Computed values

Compound  Space group  Case  Theory  Result
orthorhombic ordered In0.75Ga0.25Sb0.25As0.75  Amm2  -  SOGGA11  Voigt–Reuss–Hill shear modulus 18.90 GPa; Young's modulus (Voigt–Reuss–Hill average) 50.85 GPa; ν_VRH 0.345; empirical Vickers hardness estimate 2.854 GPa; longitudinal acoustic velocity (polycrystalline average) 3.829 km/s; transverse wave speed c_T in a polycrystalline solid 1.861 km/s
rhombohedral ordered Zn0.25Hg0.75Se0.25Te0.75  R3m  -  DFT (PBEsol)  Voigt–Reuss–Hill shear modulus 15.43 GPa; Young's modulus (Voigt–Reuss–Hill average) 41.59 GPa; C11 71.44 GPa; C12 35.89 GPa; C13 29.62 GPa; C33 75.53 GPa
hexagonal BiIn2Ni3  P6/mmm  -  SevenNet-0 (machine-learned potential)  Voigt–Reuss–Hill shear modulus 26.91 GPa; Young's modulus (Voigt–Reuss–Hill average) 74.57 GPa; C11 149.7 GPa; C12 101.3 GPa; C13 82.08 GPa; C33 146.7 GPa
W2V2Ge3Si5  P4mm  -  SevenNet-l3i5 (machine-learned potential)  Voigt–Reuss–Hill shear modulus 86.26 GPa; Young's modulus (Voigt–Reuss–Hill average) 228.9 GPa; C11 373.3 GPa; C12 145.8 GPa; C13 111.2 GPa; C33 509.4 GPa
tetragonal Hg2STe2Zn  I-4m2  -  PET-MAD-S 1.6 (machine-learned potential)  Voigt–Reuss–Hill shear modulus 18.60 GPa; Young's modulus (Voigt–Reuss–Hill average) 49.29 GPa; C11 77.38 GPa; C12 22.90 GPa; C13 40.02 GPa; C33 61.75 GPa
rhombohedral Cr3FeV2  R-3m  -  MACE-MPA-0 (machine-learned potential)  Voigt–Reuss–Hill shear modulus 70.72 GPa; Young's modulus (Voigt–Reuss–Hill average) 188.7 GPa; C11 296.2 GPa; C12 167.3 GPa; C13 124.8 GPa; C33 284.1 GPa
rhombohedral Cr2HfN5Ti2  R3m  -  SevenNet-l3i5 (machine-learned potential)  Voigt–Reuss–Hill shear modulus 42.32 GPa; Young's modulus (Voigt–Reuss–Hill average) 118.6 GPa; C11 272.3 GPa; C12 174.7 GPa; C13 154.6 GPa; C33 293.4 GPa
Ga2AsP  Cm  -  DFT (PBEsol)  Voigt–Reuss–Hill shear modulus 47.16 GPa; Young's modulus (Voigt–Reuss–Hill average) 117.4 GPa; ω_max(Γ) of the simulation cell 350.4 cm^-1; mixing energy relative to GaAs and GaP in the P63mc structure 8.328 meV per atom; ν_VRH 0.245; empirical Vickers hardness estimate 7.121 GPa
trigonal MgO6P2  P-31m  lattice fixed to that of MgAs2O6  DFT (PBEsol)  Voigt–Reuss–Hill shear modulus 73.99 GPa; Young's modulus (Voigt–Reuss–Hill average) 172.2 GPa; C11 285.5 GPa; C12 62.92 GPa; C13 -0.93 GPa
rhombohedral Ag3Fr3Sb2  R-3m  -  PET-MAD-S 1.6 (machine-learned potential)  Voigt–Reuss–Hill shear modulus 4.63 GPa; Young's modulus (Voigt–Reuss–Hill average) 12.64 GPa; C11 22.98 GPa; C12 9.93 GPa; C13 10.94 GPa; C33 32.81 GPa
tetragonal Ca3In4Mg  P4/mmm  -  MACE-MPA-0 (machine-learned potential)  Voigt–Reuss–Hill shear modulus 16.74 GPa; Young's modulus (Voigt–Reuss–Hill average) 42.74 GPa; C11 44.30 GPa; C12 23.02 GPa; C13 26.95 GPa; C33 44.62 GPa
Ag2HgSnSTe3  Cc  -  DFT (PBEsol)  Voigt–Reuss–Hill shear modulus 13.50 GPa; Young's modulus (Voigt–Reuss–Hill average) 36.93 GPa; ν_VRH 0.368; longitudinal acoustic velocity (polycrystalline average) 3.155 km/s; transverse wave speed c_T in a polycrystalline solid 1.442 km/s; Debye temperature from elastic constants 155.1 K
monoclinic Ag6In2Ni3  C2/m  -  MACE-MPA-0 (machine-learned potential)  Voigt–Reuss–Hill shear modulus 26.19 GPa; Young's modulus (Voigt–Reuss–Hill average) 72.04 GPa; ν_VRH 0.376; longitudinal acoustic velocity (polycrystalline average) 3.692 km/s; transverse wave speed c_T in a polycrystalline solid 1.648 km/s; Debye temperature from elastic constants 217.5 K
tetragonal AuCaSnZn2  I4mm  -  PET-MAD-S 1.6 (machine-learned potential)  Voigt–Reuss–Hill shear modulus 16.92 GPa; Young's modulus (Voigt–Reuss–Hill average) 46.52 GPa; C11 67.68 GPa; C12 51.58 GPa; C13 60.16 GPa; C33 99.39 GPa
rhombohedral Cl6InNa2Rh  R3  -  DFT (PBEsol)  Voigt–Reuss–Hill shear modulus 8.39 GPa; Young's modulus (Voigt–Reuss–Hill average) 21.64 GPa; C11 40.83 GPa; C12 18.26 GPa; C13 7.17 GPa; C33 20.71 GPa
In4SnTe5  I4/mmm  -  PET-OMAD-S (machine-learned potential)  Voigt–Reuss–Hill shear modulus 16.95 GPa; Young's modulus (Voigt–Reuss–Hill average) 45.09 GPa; C11 65.34 GPa; C12 40.84 GPa; C13 26.21 GPa; C33 80.21 GPa